DFT results

r2SCAN+U shifted to the HSE06 gap run on NaMn(AsO4)(CO3) in P2_1, No. 4 finished: lowest photon energy with direct absorption coefficient α_dir ≥ 1 μm⁻¹ = 3.65 eV, computed energy difference ΔE (absorption onset minus band gap) = 0.11 eV, lowest photon energy with direct absorption coefficient α_dir ≥ 10 μm⁻¹ = 3.71 eV, α_dir(589 nm) = 0.00 per μm, maximum theoretical PV efficiency for a 0.5-micrometer-thick absorber (direct absorption only) = 0.8 %